DFT results

With PBEsol, we obtain for CaCl2-type calcium dibromide (No. 58) a bulk modulus of 21 GPa.